compound  symmetry  system  theory  remark  result
La5P4S  Immm  -  r2SCAN meta-GGA  -  plasma frequency ωp 3.0 eV; vF,rms 0.65 ×10⁶ m/s; electronic density of states N(EF) for both spin directions 0.22 per eV per atom; dimensionless electron–phonon coupling (EPC) strength λ 0.17; electron–phonon transport coupling constant λtr 0.20; phonon energy ħω where cumulative λtr(ω) reaches λtr/2 26 meV
MgAuY2  No. 225  -  r2SCAN meta-GGA  without LO-TO splitting  highest phonon wavenumber at q = 0 (without LO–TO splitting) 239 1/cm
Rb3Mg2NpS6  C2/m  237Np Mössbauer spectrum  r2SCAN+rVV10  -  Np isomer shift relative to NpAl2 -21 mm/s
C20H28Ag2N4O10S2  No. 2  -  r2SCAN+rVV10 shifted to the HSE06 gap  -  RI at 589 nm (vibration direction 39° from b) 1.63; n at 589 nm along the indicatrix axis 30° from the crystallographic c axis 1.88; RI at 589 nm (vibration direction 55° from b) 1.92
NpBa2Na3Se6  No. 12  -  r2SCAN+rVV10  -  net spin moment 0.0 μ_B/atom
AgPdF4  C2/m  at 300 K  r2SCAN meta-GGA  -  percentage ratio of third-order to harmonic forces under classical thermal sampling 23; 100 × τ_4ph⁻¹/τ_total⁻¹ for heat-carrying modes 21; percent of lattice heat conduction due to interband phonon tunneling 15
ZnCr2TiO6  R3  -  r2SCAN+U  -  principal EFG component Vzz at the Zn site 6.54 ×10²¹ V/m²; electric field gradient asymmetry η at the zinc nucleus 0.00; absolute value of the nuclear quadrupole coupling constant of zinc 19.3 MHz; highest Zn NQR frequency 5.79 MHz; principal EFG component Vzz at the Ti site 3.55 ×10²¹ V/m²; electric field gradient asymmetry η at the titanium nucleus 0.00
WLi6N4  No. 137  -  r2SCAN meta-GGA  -  mean net atomic charge of Li from Bader analysis 0.86 e; mean net atomic charge of W from Bader analysis 2.33 e; mean net atomic charge of N from Bader analysis -1.88 e